Computed values

When W4S6TeSe [Cm] is calculated with r²SCAN+D3(BJ), the volume of the conventional unit cell is 466.2 Å³ and the number of atoms in the cell is 24.
When AlGaNb2O8 [Cm] is calculated with PET-MAD-S 1.6+D3(BJ) (machine-learned potential), the volume of the conventional unit cell is 288.8 Å³, the number of formula units Z is 2 and the volume per atom is 12.03 Å³.
When K2CAs2 [C2/m] is calculated with HSE06, the volume of the conventional unit cell (Z = 2) is 322.1 Å³.
When Hf3Tc2Zn [P-3m1, no. 164] is calculated with r²SCAN, the volume of the conventional unit cell (6 atoms) is 104.3 Å³ and the volume per atom is 17.38 Å³.
When YSc4N5 [Immm, no. 71] is calculated with MACE-MPA-0+D3(BJ) (machine-learned potential), the volume of the conventional unit cell (20 atoms) is 238.1 Å³.
When Fe7Co [R-3m, no. 166] is calculated with PBEsol, the volume of the conventional unit cell (hexagonal axes) is 262.3 Å³ and the number of atoms in the cell is 24.
We ran r²SCAN on SrAg3Al2 [P6/mmm, no. 191] and found that its volume of the conventional unit cell (Z = 1) is 123.9 Å³.
We ran PBEsol on CsRbCdNiF6 [F-43m] (remark: not the ground state) and found that its volume of the conventional unit cell is 618.1 Å³ and its number of atoms in the cell is 40.
We ran r²SCAN+D3(BJ) on Nb2ZrSeTe5 [P3m1, no. 156] and found that its volume of the conventional unit cell (Z = 1) is 242.8 Å³.
When SrNiSi [Pnma, no. 62] is calculated with r²SCAN, the volume of the conventional unit cell is 263.9 Å³ and the number of formula units Z is 4.
We ran PET-MAD-S 1.6 (machine-learned potential) on Ca2GaGe [Amm2, no. 38] and found that its volume of the conventional unit cell (8 atoms) is 203.5 Å³.
We ran LDA on ceria (CeO2) [Fm-3m, no. 225] and found that its volume of the conventional unit cell is 154.3 Å³ and its number of atoms in the cell is 12.
When Nb2CN [Imm2] is calculated with PBEsol (remark: doubtful: it relaxed to a cell whose proportions differ from the given one's by over 8%), the volume of the conventional unit cell (8 atoms) is 87.52 Å³.
When ordered Sn0.125Ge0.875P2 [Pm, no. 6] is calculated with r²SCAN, the volume of the conventional unit cell (24 atoms) is 552.2 Å³ and the volume per atom is 23.01 Å³.
We ran r²SCAN on RbPaO3 [R-3m, no. 166] and found that its volume of the conventional unit cell (hexagonal axes, 45 atoms) is 920.2 Å³.
When CaPt2Au4 [I4/mmm, no. 139] is calculated with r²SCAN+SOC, the volume of the conventional unit cell (Z = 2) is 258.0 Å³ and the volume per atom is 18.43 Å³.
When Ba2Bi [P63/mmc] is calculated with PBE, the volume of the conventional unit cell (Z = 2) is 254.6 Å³.
When AGGS [P1, no. 1] is calculated with r²SCAN, the volume of the conventional unit cell (21 atoms) is 483.0 Å³.
When CoMnSb2O6 [C2/c, no. 15] is calculated with r²SCAN+U, the volume of the conventional unit cell (Z = 4) is 482.4 Å³.
When NaHoO2 [R-3m] is calculated with r²SCAN0, the volume of the conventional unit cell (hexagonal axes, Z = 3) is 163.1 Å³.
We ran r²SCAN on Sr3Ca2Ge [P4_132, no. 213] and found that its volume of the conventional unit cell is 1043 Å³ and its number of atoms in the cell is 24.
We ran PBE on C11b Ti2Pd and found that its volume of the conventional unit cell is 97.12 Å³, its number of formula units Z is 2 and its volume per atom is 16.19 Å³.
When C13H17NO [P2_1, no. 4] is calculated with r²SCAN+rVV10, the volume of the conventional unit cell (64 atoms) is 529.9 Å³.
When CsCdF2I [Pmmm] is calculated with PET-MAD-S 1.6 (machine-learned potential), the volume of the conventional unit cell is 265.7 Å³ and the number of atoms in the cell is 10.
We ran PBEsol on Au4In7Pd [P-43m, no. 215] and found that its volume of the conventional unit cell is 269.3 Å³ and its number of atoms in the cell is 12.
We ran r²SCAN on antiperovskite Sc3TlC and found that its volume of the conventional unit cell (Z = 1) is 93.35 Å³.
When LaY2Cu [P4/mmm] is calculated with PBEsol, the volume of the conventional unit cell is 105.5 Å³ and the number of atoms in the cell is 4.
When CsAuZnSe2 [Cmme, no. 67] is calculated with r²SCAN, the volume of the conventional unit cell (Z = 4) is 585.7 Å³.
We ran PET-MAD-S 1.6 (machine-learned potential) on InGaS2 [Pmn2_1, no. 31] (remark: doubtful: it relaxed to a cell whose proportions differ from the given one's by over 8%) and found that its volume of the conventional unit cell is 185.8 Å³, its number of formula units Z is 2 and its volume per atom is 23.22 Å³.
When CoCuSn [P6_3/mmc, no. 194] is calculated with PBE, the volume of the conventional unit cell (6 atoms) is 87.11 Å³.
When Sc2Cu2P3 [C2/m, no. 12] is calculated with r²SCAN, the volume of the conventional unit cell is 444.9 Å³ and the number of atoms in the cell is 28.
When Ag4SrP2 [R-3m, no. 166] is calculated with PET-OMat-S (machine-learned potential), the volume of the conventional unit cell (hexagonal axes, 21 atoms) is 422.9 Å³ and the volume per atom is 20.14 Å³.